formula & space group & case & method & remark & formation energy [eV per atom] \\
\hline
EuRhSi & P4/nmm & - & hybrid DFT (HSE06) & doubtful: it relaxed to a cell whose proportions differ from the given one's by over 8% & -0.95 \\
strontium silver hafnium fluoride (SrAg$_{2}$HfF$_{8}$) & Pmmm & - & DFT (r2SCAN) & - & -3.10 \\
tungsten manganese boride (W$_{2}$MnB$_{2}$) & P4/mbm & - & DFT (r2SCAN) & - & -0.43 \\
Pt2AuZn6 & Immm & - & DFT (r2SCAN) & - & -0.33 \\
yttrium indium scandium oxide (Y$_{2}$InSc$_{3}$O$_{6}$) & C2/m & - & MACE-MPA-0 (machine-learned potential) & - & -2.57 \\
Mn$_{5}$Co$_{3}$ intermetallic & Cmmm & - & OFR2 & - & -0.10 \\
Sr$_{2}$RhSn$_{8}$ intermetallic & P4/mmm & - & DFT (r2SCAN) & - & -0.36 \\
NiHf(BO$_{3}$)$_{2}$ & R-3 & - & r²SCAN+U & - & -2.76 \\
CsRbMgPb intermetallic & Ama2 & - & DFT (r2SCAN) & - & -0.24 \\
Pr4RuPt7 & R-3m & - & DFT (r2SCAN) & - & -1.00 \\
Ba4CePu3O12 & Im-3m & - & DFT (r2SCAN) & - & -3.32 \\
ordered Cd$_{0.5}$Zn$_{0.5}$S$_{0.25}$Te$_{0.75}$ & R3m & - & DFT (r2SCAN) & - & -0.55 \\
LaEuCuO4 & I4mm & - & DFT (r2SCAN) & - & -2.67 \\
Al$_{6}$SbAsTe$_{4}$ & C2/m & - & DFT-PBEsol & - & -0.21 \\
Rb$_{2}$AuBr$_{2}$Cl$_{2}$ & P-1 & - & r²SCAN+rVV10 & - & -1.35 \\
CoPt$_{5}$Zn$_{4}$ intermetallic & P4/mmm & - & r²SCAN+rVV10 & - & -0.52 \\
ZrIrCuIn intermetallic & F-43m & - & DFT (r2SCAN) & - & -0.51 \\
strontium gold aluminum germanide (Sr$_{2}$Au$_{3}$AlGe$_{4}$) & P-4m2 & - & DFT (r2SCAN) & - & -0.52 \\
Pb2Te3 & C2/c & - & r²SCAN+rVV10 & - & -0.31 \\
ruthenium copper silicide (Ru$_{2}$Cu$_{4}$Si) & Cm & - & DFT (r2SCAN) & - & -0.14 \\
RbAgRuCl6 & P312 & - & DFT-PBEsol & - & -0.87 \\
HfTaS2Se2 & C2/m, No. 12 & two-dimensional crystal, 1 layer thick & r²SCAN+D3(BJ) & - & -1.27 \\
AlGeSi$_{2}$Te & R-3m & - & r²SCAN+rVV10 & - & -0.18 \\
bismuth nickel oxide (BiNi$_{4}$O$_{8}$) & R-3 & - & r²SCAN+U & - & -0.91 \\